With r²SCAN+rVV10, we obtain for triclinic CS3Cl4 [P-1] a ρ_calc of 1.87 g/cc, an energy relative to competing phases of 188 meV per atom and a cohesive energy (E_coh) of 2.84 eV per atom.